Computed values

Crystal & Space group & Theory & Remark & Net magnetic moment [μB/formula unit] \\
\hline
tetragonal InRu2Sc & No. 123 & r²SCAN & - & 0.55 \\
rhombohedral Fe6GaIr & No. 166 & r²SCAN & - & 17.34 \\
monoclinic STi4 & No. 13 & r²SCAN & - & 0.00 \\
monoclinic Ag4Au4Cu2Mn & No. 8 & LDA & another spin order may be lower & 4.07 \\
tetragonal Al5Hf20NaTe10 & No. 83 & r2SCAN+rVV10 & - & 0.00 \\
Sc2Ti2As3 & I213 & GGA-PBEsol & - & 0.00 \\
Y3InO6 & Ia-3 & HSE & - & 0.00 \\
monoclinic GdMoO6Ti & No. 11 & r2SCAN+U & - & 0.00 \\